Ba₂Mg₂Sb₂Te (space group R3̄m, #166), (011̄8) surface by r2SCAN+rVV10 -> surface energy γ 0.6 J/m²
SrIr₂O₆ (space group Pnma, #62), (201) surface by r2SCAN -> surface energy γ 1.1 J/m²
FeSi (space group P2₁/c, #14), (010) surface by r2SCAN -> surface energy γ 1.9 J/m²
Cd₂In₆Sn₂AsP₉ (space group P2, #3), (025) surface by r2SCAN+rVV10 (remark: may be polar) -> surface energy γ 0.9 J/m²
Cr2B (space group I4/mcm), (321) surface, no spin by r2SCAN -> surface energy γ 3.9 J/m²
K₂HgGeTe₄ (space group I4̄2m, #121), (211) surface by r2SCAN -> surface energy γ 0.2 J/m²
ordered Sn₀.₅Ge₀.₅Te (space group R3m, #160), (101̄4) surface by r2SCAN -> surface energy γ 0.2 J/m²
Ca₃ScAlSiS₈ (space group Pc, #7), (111) surface by r2SCAN -> surface energy γ 0.7 J/m²